First-principles data

According to DFT-r2SCAN, La2NiIr3As4 (space group P-4m2) has a computed band gap with SOC of 0.00 eV.

At the DFT-r2SCAN level, SrTaNbIr2 (space group I-4m2) shows a computed band gap with SOC of 0.00 eV.

At the DFT-r2SCAN level, Co4Sb3As (space group Pmm2) shows a computed band gap with SOC of 0.00 eV.

At the DFT-r2SCAN level, Heusler Au2HfIn shows a computed band gap with SOC of 0.00 eV.

According to DFT-r2SCAN, Hf4BiAs2P (space group P-6m2) has a computed band gap with SOC of 0.00 eV.

At the DFT-r2SCAN level, ScMn6GaSn5 (space group P-6m2) shows a computed band gap with SOC of 0.00 eV.

At the DFT-r2SCAN level, NbCo2Ir (space group Ama2) shows a computed band gap with SOC of 0.00 eV.

According to DFT-HSE06, Cs9Rb10In(N3)20 (space group P1) has a computed band gap with SOC of 4.49 eV.